Simulation summary

r²SCAN+rVV10 predicts that Sc5P4S [I4/mmm, tetragonal] (under 9 GPa) has a computed bandgap of 0.00 eV.
HSE predicts that InCl3 [C2/m, monoclinic] has a computed bandgap of 4.92 eV.
r²SCAN predicts that Pt2Rh3Fe3 [P4/mmm, tetragonal] has a computed bandgap of 0.00 eV.
HSE predicts that BaSr3S4 [P4/mmm] has a computed bandgap of 3.27 eV.
HSE gives C16H17NO3S2 [P-1, triclinic] a computed bandgap of 3.13 eV.
HSE gives Li3C2Br [Cm, monoclinic] a computed bandgap of 4.75 eV.
r²SCAN gives Pt3Mo [Pmmn, orthorhombic] a computed bandgap of 0.00 eV.
r²SCAN gives RuS3O9 [Cc, monoclinic] a computed bandgap of 1.62 eV.